First-principles data

| Compound | Space group | System | Method | Remark | Result |
|---|---|---|---|---|---|
| Al2GaP2Sb | #156 | - | PBEsol | - | minimum optical phonon frequency ω_min at the Γ point (imaginary modes negative) 56.39 cm⁻¹; average κ_L at 300 K 23.77 W/(m·K); phonon thermal conductivity κ_ph in the plane normal to c at 300 K 29.26 W/(m·K); lattice thermal conductivity κ_L along c at 300 K 12.81 W/(m·K); isotopically pure lattice thermal conductivity κ_pure at 300 K, averaged over x, y and z 24.01 W/(m·K) |
| NaSbF6 | #225 | under uniaxial strain of +1.5% in the [111] direction | PBEsol | - | minimum optical phonon frequency ω_min at the Γ point (imaginary modes negative) -34.23 cm⁻¹ |
| CsNaTa2O6 | P4/mmm | - | PBE | doubtful | minimum optical phonon frequency ω_min at the Γ point (imaginary modes negative) -167.7 cm⁻¹ |
| Cu2La | #191 | - | PBEsol | - | minimum optical phonon frequency ω_min at the Γ point (imaginary modes negative) 121.8 cm⁻¹; phonon-induced electrical resistivity parallel to the basal plane at 300 K 15.57 μΩ·cm; phonon-limited resistivity along the c axis at 300 K 26.67 μΩ·cm; λ_ep 0.419; mean free path l_e of conduction electrons at 300 K 6.467 nm |
| rock-salt PbSe | Fm-3m | +4.5% uniaxial strain along [001] | PBEsol | - | minimum optical phonon frequency ω_min at the Γ point (imaginary modes negative) -50.53 cm⁻¹ |
| Pt2CuIn | P4/mmm | on the lattice of Pt2CuAl | PBEsol | - | minimum optical phonon frequency ω_min at the Γ point (imaginary modes negative) 117.5 cm⁻¹ |
| InCu2Au | #156 | - | PBEsol | - | minimum optical phonon frequency ω_min at the Γ point (imaginary modes negative) 49.61 cm⁻¹ |
| Mo2WTa | #10 | - | EAM (force field) | - | minimum optical phonon frequency ω_min at the Γ point (imaginary modes negative) 107.9 cm⁻¹ |
| ZnAl2Se4 | - | sheet, on the lattice of ZnAl2S4 | PBE | - | minimum optical phonon frequency ω_min at the Γ point (imaginary modes negative) 28.29 cm⁻¹ |
| Al6WNb | #65 | - | PET-OMat-S (machine-learned potential) | - | minimum optical phonon frequency ω_min at the Γ point (imaginary modes negative) 96.32 cm⁻¹ |
| Mo3VN4 | #187 | - | PET-OMAD-S (machine-learned potential) | - | minimum optical phonon frequency ω_min at the Γ point (imaginary modes negative) 111.8 cm⁻¹ |
| ZnCdMgO3 | #156 | - | SevenNet-0 (machine-learned potential) | - | minimum optical phonon frequency ω_min at the Γ point (imaginary modes negative) 96.24 cm⁻¹ |